Computed values

1. Mg8IrPt2 (space group C2/m): r2SCAN density of electronic states at εF 0.34 per eV per atom
2. BaCoAm2S5 (space group #140): r2SCAN magnetic moment 1.00 μB per atom
3. KSr2PuO5 (space group #71): r2SCAN electron density-of-states effective mass 23 m₀, CB effective density of states at 300 K 2.7e+21 per cm³, energy of the next same-spin conduction band above the lowest conduction band 0.12 eV, mh 3.6 m₀, mdh* 4.6 m₀, NV (300 K) 2.5e+20 per cm³
4. BeHgZn3Se5 (space group #44): PET-OMAD-S (machine-learned potential) cell volume per atom 22.3 Å^3/atom
5. Mg3B2N4 (space group #14): r2SCAN formation enthalpy -1.10 eV per atom
6. α-quartz SiO2 (space group P3221), B on Si's site next to interstitial Cu: HSE06 (remark: the host may rearrange around B_Si–Cu_i(-2)) net magnetic moment of the defect with charge -2 0 Bohr magnetons
7. W3MoRu2 (space group #123): HSE06 calculated band-gap energy 0.00 eV
8. A-type La2O3, complex formed by a lanthanum vacancy and hydrogen in an interstitial position: PBE0 (remark: the host may rearrange around v_La–H_i(0)) (0/2-) level relative to the valence band maximum 1.82 eV
9. ZnIn4P4S (space group R3m): r2SCAN and r2SCAN+rVV10 wavenumber of the highest-lying longitudinal polar phonon 366 cm⁻¹
10. Cu2Br3Cl (space group #12): r2SCAN+rVV10 average electron effective mass 2.30 m₀
11. crystalline TiWN2 deposited on a-HfSiO4, with 2 interfacial O atoms per nm²: r2SCAN (remark: a learned potential made the glass) work function of the metal surface exposed by separating the interface 4.444 eV, unrelaxed work of adhesion 2.120 J m-2
12. Ca2CuRuO6 (space group #5): r2SCAN cell volume per atom 11.2 Å^3/atom
13. cubic Nb(110) grown on cubic AlAs(110): r2SCAN+rVV10 shortest interatomic distance across the interface 2.61 angstrom, interfacial dipole shift 0.223 eV
14. Sr3Mg7Ga4 (space group C2/m): r2SCAN average Bader volume per Sr atom 21.3 Å³, average Bader volume per Mg atom 12.9 Å³, average Bader volume per Ga atom 49.4 Å³
15. NaCuTiF6 (space group P312): MS1 cell volume per atom 12.4 Å^3/atom
16. CsK2Bi (space group #225): r2SCAN+rVV10 cell volume per atom 41.0 Å^3/atom
17. ScHfN2 (space group P4/mmm): r2SCAN ρph(300 K) along the best-conducting direction (r2SCAN) 9.59 uOhm cm, ratio of the largest to the smallest principal resistivity calculated with r2SCAN 1.07, Ziman resistivity ρe-ph at T = 77 K (r²SCAN) 0.78 uOhm cm, r2SCAN relative temperature coefficient of the electron-phonon resistivity, d(ln ρ)/dT, at 300 K 0.471 % per K, r2SCAN Drude scattering time τ at 300 K 10.3 fs, ħω_p (r²SCAN) 6.88 eV
18. MgTa2O6 (space group P42/mnm), -1.6% uniaxial strain along [110]: PBEsol (remark: without LO-TO splitting) highest Γ-point phonon frequency 888 cm⁻¹
19. Ti2MoWAg6Al6 (space group Fmmm): AM05 average DOS within approximately ±0.4 eV of the Fermi level 0.707 states/eV per atom
20. Ba3Ga10GeO20 (space group #12): r2SCAN total (electronic + ionic) dielectric constant 12.7
21. Pb2(C2O4)Br2 (space group #12): r2SCAN+rVV10 ΔE_hull 45 meV atom⁻¹, crystal binding energy relative to isolated atoms 4.86 eV per atom, D_calc 6.36 g/cm³, heat of formation with spin-orbit effects included -1.194 eV per atom
22. CaSiTeO6 (space group P312), at 600 K: r2SCAN median velocity of phonons carrying heat along the worst-conducting direction 2.2 km/s, τ_median of heat carriers along the axis of smallest κ 5.7 ps
23. Cu4Au3Al (space group P4/mmm): r2SCAN C_abs/V of a small sphere in water (400–700 nm) 24 μm²/μm³, C_abs/V of a small sphere in water (700–1350 nm) 2.0 μm²/μm³
24. TiO(SO4) (space group #15): r2SCAN energy spacing of the two uppermost valence bands 0.00 eV